Formula	Symmetry	Theory	Remark	Result
Na2SrTe4U	I-4m2, #119	r²SCAN+rVV10	-	hull distance 48 meV per atom; cohesive energy 3.83 eV per atom; ρ 5.52 g/cc; ΔH_f (incl. SOC) -1.299 eV per atom
yavapaiite-type BaGeO8P2	-	r2SCAN	-	hull distance 0.0 meV per atom; cohesive energy 5.51 eV per atom; ρ 4.24 g/cc
CaO9P2W2	Pnma, #62	r²SCAN+U	-	hull distance 60 meV per atom; ρ 5.70 g/cc
Cl6RbRhV	P312, #149	r²SCAN+U+rVV10	-	hull distance 44 meV per atom; ρ 3.04 g/cc
Cl2GdLaO2	P4mm, #99	r2SCAN	-	hull distance 13 meV per atom; cohesive energy 6.14 eV per atom; ρ 5.95 g/cc
C9H16Cl2NO8Pr	P-1	r²SCAN+rVV10	4f levels left out	hull distance 125 meV per atom; ρ 2.14 g/cc
Tl2Cu3RhF12	C2/m	r²SCAN+U	-	hull distance 26 meV per atom; ρ 5.45 g/cc; ΔH_f (incl. SOC) -1.869 eV per atom
C18H12F4	P-1	r²SCAN+rVV10	-	hull distance 247 meV per atom; cohesive energy 5.23 eV per atom; ρ 1.54 g/cc
Br6CdIn2Sn	P4mm, #99	r²SCAN+rVV10	-	hull distance 99 meV per atom; cohesive energy 2.67 eV per atom; ρ 4.39 g/cc; ΔH_f (incl. SOC) -0.758 eV per atom
RbSrUO4	I4mm	r²SCAN+U	-	hull distance 60 meV per atom; ρ 6.30 g/cc
Ba2CrO5	C2/m, #12	r2SCAN	-	hull distance 8 meV per atom; cohesive energy 5.34 eV per atom; ρ 4.65 g/cc
GeLa2MoO8	I-4, #82	r2SCAN	-	hull distance 0.0 meV per atom; cohesive energy 6.21 eV per atom; ρ 5.82 g/cc